Calculated properties

In₀.₁₈₇₅Al₀.₆₈₇₅Ga₀.₁₂₅N/In₀.₀₆₂₅Al₀.₁₈₇₅Ga₀.₇₅N, (101̄0) orientation, at the in-plane lattice constant of GaN by HSE06 + spin-orbit coupling -> conduction band step from the first layer to the second layer -0.152 eV, calculated Eg(first layer) 3.734 eV, calculated Eg(second layer) 3.314 eV
Al₀.₄₃₇₅Ga₀.₅₆₂₅As/GaAs₀.₅₆₂₅P₀.₄₃₇₅, (001) orientation, at the in-plane lattice constant of AlP₀.₈₁₂₅Sb₀.₁₈₇₅ by HSE06 + spin-orbit coupling -> conduction band step from the first layer to the second layer -0.000556 eV, valence band step from the second layer to the first layer -0.0344 eV, calculated Eg(first layer) 1.86 eV, calculated Eg(second layer) 1.82 eV
β-Al₁.₂₅In₀.₅Ga₀.₂₅O₃/β-Al₀.₅In₀.₂₅Ga₁.₂₅O₃, (2̄01) orientation, at the in-plane lattice constant of β-Ga₂O₃ by a dielectric-dependent hybrid + spin-orbit coupling -> conduction band step from the first layer to the second layer -0.366 eV, calculated Eg(first layer) 5.586 eV, calculated Eg(second layer) 5.183 eV
InAs₀.₈₇₅P₀.₁₂₅/In₀.₃₇₅Ga₀.₆₂₅As, (001) orientation, at the in-plane lattice constant of InP by HSE06 + spin-orbit coupling -> conduction band step from the first layer to the second layer 0.118 eV, valence band step from the second layer to the first layer 0.0370 eV, calculated Eg(first layer) 0.447 eV, calculated Eg(second layer) 0.602 eV
Sr0.5Pb0.5Zr0.5Sn0.5O3/La0.5Bi0.5Sc0.5In0.5O3 on KTaO3(001) by a dielectric-dependent hybrid + spin-orbit coupling (remark: this method failed a lab check: barrier for electrons) -> conduction band step from the first layer to the second layer 0.149 eV
InAs/In₀.₁₈₇₅Ga₀.₈₁₂₅Sb, (001) orientation, at the in-plane lattice constant of InAs by HSE06 + spin-orbit coupling -> conduction band step from the first layer to the second layer 0.811 eV, valence band step from the second layer to the first layer -0.672 eV, calculated Eg(first layer) 0.300 eV, calculated Eg(second layer) 0.439 eV
Ge/Si₀.₄₆₈₇₅Ge₀.₅₃₁₂₅, (001) orientation, at the in-plane lattice constant of Si₀.₄₆₈₇₅Ge₀.₅₃₁₂₅ by HSE06 + spin-orbit coupling -> conduction band step from the first layer to the second layer -0.208 eV, valence band step from the second layer to the first layer 0.487 eV, calculated Eg(first layer) 0.685 eV, calculated Eg(second layer) 0.964 eV
AlAs/In0.3125Ga0.6875P on GaAs(001) by HSE06 + spin-orbit coupling -> conduction band step from the first layer to the second layer 0.133 eV, valence band step from the second layer to the first layer -0.145 eV, calculated Eg(first layer) 1.971 eV, calculated Eg(second layer) 1.960 eV